Computed values

Ni4ZnAl3 (No. 47)
functional: r²SCAN
magnetization M: 0.00 Bohr magnetons per atom

Tl3CaCu2F9 (No. 164)
functional: r²SCAN
magnetization M: 0.13 Bohr magnetons per atom